{"formula": "RbPaO3", "sg": "Pm-3m", "xc": "r2SCAN, Reuss's bound at 300 K", "Reuss bulk modulus at 300 K by r2SCAN [GPa]": 140}